Crystal; Space group; Theory; Cell volume V (hexagonal axes, 57 atoms) [Å³]
Ag₆Cl₁₂In; R3̄; r2SCAN+rVV10; 1333